r2SCAN+rVV10 gives La2ZnP (space group Cmcm) a net spin moment of 0.16 μ_B/atom.
r2SCAN, of the electrons alone, at long wavelengths predicts that TaO2Br (space group No. 204) has an optical anisotropy Δn of 0.000 and an optical refractive index of 1.997.